Simulation summary

compound, space group, theory, result
ScZn2Ga, P3m1, r2SCAN, cell volume V 1213 Å³; number of atoms in the cell 72
Re2CoB2, Immm, r2SCAN, unit-cell volume (Z = 2) 98.00 Å³
ScNbZn4, F-43m, r2SCAN, unit cell volume (24 atoms) 378.5 Å³
YLaCl6, P-6, PBE, conventional cell volume (Z = 1) 205.8 Å³
Co5Ga4Ge, P2_12_12_1, r2SCAN, cell volume 489.2 Å³; number of formula units Z 4; volume per atom 12.23 Å³
rocksalt zirconium mononitride, Fm-3m, PBE, volume of the conventional unit cell (Z = 4) 97.91 Å³
Rb3RhF6, P-3m1, PBEsol, volume of the conventional unit cell (10 atoms) 220.0 Å³
rocksalt sodium iodide, -, rev-vdW-DF2, unit cell volume 268.6 Å³; number of atoms in the cell 8; volume per atom 33.57 Å³
Pt5Sb3, Pbam, r2SCAN, cell volume V (Z = 2) 309.9 Å³
RhPt3Zn4, P4/mmm, GAM, cell volume 116.3 Å³; number of formula units Z 1; volume per atom 14.54 Å³
Ac2CuSbS5, Cmc2_1, r2SCAN, cell volume V (Z = 4) 855.0 Å³
MgNa2SnS4, P-42m, PET-OMAD-S (machine-learned potential), cell volume (Z = 1) 206.3 Å³